[DFT-HSE06] monoclinic AgHgPS4 (Pc), (10-1)-oriented surface, top layer a half-occupied layer of S, then 2 S, from the bulk band edges: E_vac − E_CBM = 3.8 eV
[r2SCAN+rVV10] C10H10Cl4MnN2 (C2/c), (22-1) surface, ending in H (out of HCl) over half a plane of H, Cl (out of HCl) and CH, from the bulk band edges: E_vac − E_CBM = 4.3 eV
[DFT-HSE06] tetragonal CaWO4, (001)-oriented surface, top layer 2 O, then CaW, from the bulk band edges: E_vac − E_CBM = 3.0 eV
[DFT-HSE06] cubic ThNiSn (F-43m), (100)-oriented surface, top layer ThSn, then Ni, from the bulk band edges: E_vac − E_CBM = 3.5 eV
[r2SCAN+rVV10] Ga7Te10 (R32), (01-12) surface, ending in 2 Ga over Te, from the bulk band edges: E_vac − E_CBM = 3.7 eV
[DFT-r2SCAN] melilite-type Sr2ZnSi2O7, (110)-oriented surface, top layer Sr, then 2 O, from the bulk band edges: E_vac − E_CBM = 0.6 eV
[r2SCAN+rVV10] monoclinic Ag2Al2Te3S (C2), (110)-oriented surface, top layer Te, then Al, Te and Al, from the bulk band edges: E_vac − E_CBM = 4.0 eV
[DFT-HSE06] MgIn2F4 (C2/c), (110) surface, ending in In over F, from the bulk band edges: E_vac − E_CBM = 2.4 eV
[DFT-r2SCAN] β-MoSi2 (P6222), (10-10) surface, ending in half a plane of Si over Si, from the bulk band edges: E_vac − E_CBM = 4.2 eV
[r2SCAN+rVV10] rhombohedral GeSbTe3 (R-3), (10-17)-oriented surface, top layer a half-occupied layer of Te, then Te (out of SbTe), Ge, Sb (out of SbTe), Te, a half-occupied layer of Te and Te, from the bulk band edges: E_vac − E_CBM = 4.4 eV
[DFT-r2SCAN] Ba2AgAuAs2 (P-6m2), (11-20) surface, 4.5 Å film: E_vac − E_CBM = 2.4 eV
[DFT-HSE06] tetragonal Mn4OF6 (P42/nmc), (201)-oriented surface, top layer 3 F, then O, 3 F and 4 Mn, from the bulk band edges: E_vac − E_CBM = 2.3 eV
[DFT-HSE06] monoclinic Cu2In2SeS3 (C2), (110)-oriented surface, top layer Cu, then S, from the bulk band edges: E_vac − E_CBM = 4.8 eV
[DFT (LDA)] trigonal Ga3N2P (P3m1), (11-20)-oriented surface, thickness t = 8.5 Å: E_vac − E_CBM = 4.7 eV
[DFT-HSE06] tetragonal Ga2Se3 (I41md), (110)-oriented surface, top layer a half-occupied layer of Ga2Se2, then Se, from the bulk band edges: E_vac − E_CBM = 3.2 eV
[DFT-HSE06] monoclinic Fe2InO4 (P2/c), (20-1)-oriented surface, top layer O, then Fe, O, O, In, O, Fe and O, from the bulk band edges: E_vac − E_CBM = 3.6 eV
[DFT-HSE06] cubic IrAs3 (Im-3), (100)-oriented surface, top layer a half-occupied layer of As, then As and Ir, from the bulk band edges: E_vac − E_CBM = 4.0 eV
[DFT-r2SCAN] CaMgF4, film with its surfaces parallel to the (001) planes, thickness: approx. 8 Å, indexing: ordered cell: E_vac − E_CBM = 1.0 eV
[r2SCAN+rVV10] monoclinic C4H10N2O10Zn (C2/c), (100)-oriented surface, top layer O, then 2 H, from the bulk band edges: E_vac − E_CBM = 3.4 eV
[DFT-HSE06] orthorhombic YCuO3 (Pnma), (110)-oriented surface, top layer a half-occupied layer of O, then a half-occupied layer of O and Y, from the bulk band edges: E_vac − E_CBM = 6.1 eV
[DFT-HSE06] Sr8RhSi2O14 (C2), (100) surface, ending in O over O and Sr, from the bulk band edges: E_vac − E_CBM = 3.0 eV
[DFT-HSE06] monoclinic ordered In1.75Ga0.25O3 (C2/c), (001)-oriented surface, top layer In, then In2O6, from the bulk band edges: E_vac − E_CBM = 4.1 eV
[r2SCAN+rVV10] monoclinic Ag2TeSeS2 (Cc), (010)-oriented surface, top layer S, then Ag, from the bulk band edges: E_vac − E_CBM = 4.4 eV
[DFT-HSE06] monoclinic SrCu(OH)4·H2O (P2/c), (10-1)-oriented surface, top layer H, then a half-occupied layer of O and Cu, from the bulk band edges: E_vac − E_CBM = 1.9 eV
[DFT-HSE06] tetragonal LaRhNP (P4/nmm), (100)-oriented surface, thickness t = 3.9 Å: E_vac − E_CBM = 2.6 eV
[DFT-r2SCAN] BaLaAlO4 (P212121), (011) surface, ending in half a plane of O over O, from the bulk band edges: E_vac − E_CBM = -0.1 eV
[r2SCAN+rVV10] monoclinic RbInS2 (C2/c), (001)-oriented surface, top layer S, then Rb, from the bulk band edges: E_vac − E_CBM = 3.0 eV
[rev-vdW-DF2] Ca2AlTaO6 (P21/c), (010) surface, 10.8 Å film: E_vac − E_CBM = 2.8 eV
[r2SCAN+rVV10] spinel Y2ZnSe4, (110)-oriented surface, top layer a half-occupied layer of YSe2, then YZnSe2, from the bulk band edges: E_vac − E_CBM = 5.3 eV
[DFT-HSE06] cubic Sr2OsH6 (Fm-3m), (331)-oriented surface, top layer 2 H, then SrH, from the bulk band edges: E_vac − E_CBM = 1.0 eV
[DFT-r2SCAN] orthorhombic Tl2Cu2SnSe4 (Fmm2), (110)-oriented surface, thickness t = 16.0 Å (remark: doubtful: the cells may differ in a second way, such as a distortion that only some of them made, so their differences needn't come from the stated change): E_vac − E_CBM = 4.5 eV
[DFT-r2SCAN] parakeldyshite (Na2ZrSi2O7), (110)-oriented surface, top layer O, then Na, from the bulk band edges: E_vac − E_CBM = 1.0 eV